Formula  Space group  Functional  Remark  Result
spinel mercury thiochromite  -  PBE0  -  unit-cell volume (56 atoms) 1088 Å³; volume per atom 19.42 Å³
intermetallic PdFe  Pm-3m, cubic  DFT (PBEsol)  not the ground state  volume of the conventional unit cell 27.16 Å³; number of formula units Z 1
Ba2CaO3  C2/c  MACE-MPA-0 (machine-learned potential)  -  conventional cell volume (48 atoms) 1022 Å³
Zr2NTe2  P-3m1  r2SCAN meta-GGA  -  unit-cell volume (5 atoms) 111.2 Å³; volume per atom 22.24 Å³
NaGaOSe  P6<sub>3</sub>/m, hexagonal  r2SCAN+rVV10  -  cell volume (Z = 6) 621.4 Å³
lithium zinc indium telluride (LiZn<sub>2</sub>InTe<sub>4</sub>)  Cmcm, orthorhombic  r2SCAN meta-GGA  -  cell volume (Z = 4) 1036 Å³
calcium aluminum zirconium oxide (CaAl<sub>2</sub>ZrO<sub>6</sub>)  P4/mmm, tetragonal  SCAN  -  cell volume (Z = 1) 96.79 Å³
cerium tetraboride (CeB<sub>4</sub>)  P4/mbm, tetragonal  PBE+D3  -  cell volume V (Z = 4) 204.6 Å³
hexagonal caesium magnesium bromide  P6_3/mmc  r2SCAN+rVV10  -  cell volume V 318.2 Å³; number of atoms in the cell 10
Mg3Ru  P63/mmc  DFT (PBEsol)  -  cell volume V 137.8 Å³; number of atoms in the cell 8
Be<sub>2</sub>Cd<sub>4</sub>Se<sub>3</sub>Te<sub>3</sub>  P3m1, trigonal  DFT (PBEsol)  -  unit cell volume 325.5 Å³; number of formula units Z 1
CdSnBi2  I-42d  r2SCAN meta-GGA  -  unit cell volume (Z = 4) 612.3 Å³
PbY2Si2Se8  Cc  r2SCAN+rVV10  -  cell volume (52 atoms) 1332 Å³
intermetallic Fe<sub>3</sub>Sn  Pm-3m, cubic  DFT (PBE)  -  unit cell volume 55.40 Å³; number of formula units Z 1
Cs<sub>2</sub>SbO<sub>3</sub>F  I4mm, tetragonal  DFT (PBEsol)  -  unit-cell volume 255.1 Å³; number of formula units Z 2
intermetallic HfIrAl  P-62m, hexagonal  r2SCAN meta-GGA  -  volume of the unit cell (Z = 3) 153.2 Å³
GaBiIn2S6  Cm  r2SCAN+D3(BJ)  -  unit-cell volume (20 atoms) 478.0 Å³; volume per atom 23.90 Å³
barium germanide (Ba<sub>2</sub>Ge<sub>3</sub>)  Cmcm, orthorhombic  r2SCAN meta-GGA  -  conventional cell volume (20 atoms) 602.6 Å³; volume per atom 30.13 Å³
intermetallic RuCo<sub>7</sub>  Pmmm, orthorhombic  SevenNet-0 (machine-learned potential)  -  unit cell volume 89.15 Å³; number of formula units Z 1
CdZn<sub>3</sub>Se<sub>2</sub>Te<sub>2</sub>  R3m, rhombohedral  r2SCAN+D4  -  volume of the conventional unit cell (hexagonal axes) 643.0 Å³; number of formula units Z 3
yuanjiangite (AuSn)  -  DFT (PBEsol)  -  unit cell volume (Z = 2) 93.09 Å³
intermetallic V<sub>6</sub>IrGa  Amm2, orthorhombic  r2SCAN meta-GGA  -  unit cell volume 213.8 Å³; number of atoms in the cell 16
intermetallic Nb<sub>3</sub>Ir  Pm-3n, cubic  MS2  -  unit cell volume (Z = 2) 134.6 Å³
half-Heusler VNiAs  -  DFT (PBEsol)  -  cell volume V 170.1 Å³; number of atoms in the cell 12
vacancy-ordered double perovskite Rb2SnBr6  Fm-3m  r2SCAN meta-GGA  -  unit cell volume (36 atoms) 1246 Å³
ordered Hg<sub>0.2</sub>Zn<sub>0.8</sub>S<sub>0.6</sub>Se<sub>0.4</sub>  Imm2, orthorhombic  DFT (PBEsol)  -  unit cell volume 431.2 Å³; number of atoms in the cell 20; volume per atom 21.56 Å³
SnGeO<sub>4</sub>  F-43m, cubic  MACE-MPA-0 (machine-learned potential)  -  unit-cell volume 613.1 Å³; number of formula units Z 4
intermetallic Sc<sub>6</sub>AlSn  P4/mmm, tetragonal  MACE-MPA-0 (machine-learned potential)  -  unit cell volume (8 atoms) 180.7 Å³
ordered Cu<sub>2</sub>Cd<sub>0.5</sub>Hg<sub>0.5</sub>SiO<sub>4</sub>  Pm, monoclinic  r2SCAN meta-GGA  -  volume of the unit cell (16 atoms) 191.4 Å³; volume per atom 11.96 Å³
lutetium copper selenide (LuCu<sub>6</sub>Se<sub>8</sub>)  Fm-3m, cubic  r2SCAN meta-GGA  -  volume of the conventional unit cell (60 atoms) 1566 Å³
hafnium tantalum carbide (Hf<sub>2</sub>TaC<sub>3</sub>)  P-3m1, trigonal  DFT (PBEsol)  -  conventional cell volume (6 atoms) 70.48 Å³; volume per atom 11.75 Å³
intermetallic ZrAuIn  P-62m, hexagonal  DFT (PBEsol)  -  cell volume 181.6 Å³; number of atoms in the cell 9